- Nb₂Mn₃Ge (No. 166): HISS (remark: doubtful) volume of the conventional unit cell (hexagonal axes) 296.7 Å³, number of atoms in the cell 18
- Sr₂ScTaO₆ (No. 123): SevenNet-0 (machine-learned potential) volume of the conventional unit cell (Z = 1) 136.6 Å³, volume per atom 13.66 Å³
- RhNi₆AgAl₈ (No. 65): PET-OMat-S (machine-learned potential) volume of the conventional unit cell 407.5 Å³, number of formula units Z 2
- RbHfON (No. 129): r²SCAN+rVV10 volume of the conventional unit cell (8 atoms) 142.7 Å³
- WMoVC3 (P-6): vdW-DF3-opt2 volume of the conventional unit cell 59.84 Å³, number of formula units Z 1
- C5H3Cl2HgI2N (C2/c): rVV10 volume of the conventional unit cell 2145 Å³, number of atoms in the cell 112
- Sn₄Ge₂HfSiO₁₆ (No. 69): DFT-PBE volume of the conventional unit cell 1085 Å³, number of atoms in the cell 96
- Ca₂SF₂ (No. 164): DFT (r2SCAN) volume of the conventional unit cell 86.31 Å³, number of formula units Z 1
- LiP (P21/c): DFT-PBEsol volume of the conventional unit cell 242.7 Å³, number of atoms in the cell 16
- ZnCo2Ga (Fm-3m): hybrid DFT (HSE06) volume of the conventional unit cell (Z = 4) 183.0 Å³, volume per atom 11.44 Å³
- FeCrTe₅ (No. 14): r²SCAN+rVV10 volume of the conventional unit cell (56 atoms) 1471 Å³, volume per atom 26.26 Å³
- HfTi₃N₄ (No. 65): DFT-PBEsol volume of the conventional unit cell 157.9 Å³, number of formula units Z 2
- Ba₄SiGeS₄Se₄ (No. 6): MACE-MPA-0 (machine-learned potential) volume of the conventional unit cell 426.9 Å³, number of atoms in the cell 14, volume per atom 30.49 Å³
- Sc2InYN4 (P4mm): PET-MAD-S 1.6 (machine-learned potential) volume of the conventional unit cell 100.6 Å³, number of atoms in the cell 8, volume per atom 12.58 Å³
- Cu₂HgSnTe₄ (No. 42): DFT (r2SCAN) volume of the conventional unit cell 969.7 Å³, number of formula units Z 4
- lanthanum titanium trioxide (LaTiO₃) (No. 12): MACE-MPA-0 (machine-learned potential) volume of the conventional unit cell 305.7 Å³, number of atoms in the cell 20
- AuRh(CN)₂ (No. 65): DFT (r2SCAN) volume of the conventional unit cell (12 atoms) 162.2 Å³
- Ba2OsOF6 (Cc): DFT (r2SCAN) volume of the conventional unit cell 627.2 Å³, number of atoms in the cell 40, volume per atom 15.68 Å³
- Pb3CdSe2Te2 (R3m): MACE-MPA-0 (machine-learned potential) volume of the conventional unit cell (hexagonal axes) 743.9 Å³, number of atoms in the cell 24, volume per atom 31.00 Å³
- Ga3Al2N5 (Imm2): DFT-PBEsol volume of the conventional unit cell 220.0 Å³, number of formula units Z 2
- KZn(SO₄)Cl (No. 85): DFT (r2SCAN) volume of the conventional unit cell (Z = 2) 269.1 Å³
- HfTe₂I₂ (No. 2): PET-MAD-S 1.6+D3(BJ) (machine-learned potential) volume of the conventional unit cell (Z = 2) 348.0 Å³
- Er2Se2S (Immm): r²SCAN+rVV10 volume of the conventional unit cell 264.6 Å³, number of formula units Z 2
- Ni₃Au₂CuSn₆ (No. 162): SevenNet-l3i5 (machine-learned potential) volume of the conventional unit cell (12 atoms) 236.4 Å³, volume per atom 19.70 Å³